First-principles data

PBEsol run on ZrRuCoSi2 (I-4m2) finished: unit cell volume (Z = 2) = 142.7 Å³, volume per atom = 14.27 Å³
r2SCAN+rVV10 run on Cs2S2O3·H2O (C2/m) finished: unit cell volume (Z = 4) = 706.0 Å³, volume per atom = 17.65 Å³
r2SCAN+rVV10 run on Zn2Sn2Sb3As (C2) finished: unit cell volume (16 atoms) = 472.2 Å³
MACE-MPA-0 (machine-learned potential) run on TiCaAs2O8 (C2/m) finished: unit cell volume (24 atoms) = 332.1 Å³
PBEsol run on tetragonal NbYO4 (I4_1/a) finished: unit cell volume = 290.7 Å³, number of atoms in the cell = 24
MS-B86bl run on intermetallic Mg2Pd3In (R-3m) finished: unit cell volume (hexagonal axes, Z = 3) = 326.3 Å³
PBE run on CdZnSSe (P3m1) finished: unit cell volume (4 atoms) = 98.55 Å³, volume per atom = 24.64 Å³
r²SCAN run on Sn3Si4C5Ge2 (Cm) finished: unit cell volume (28 atoms) = 424.4 Å³, volume per atom = 15.16 Å³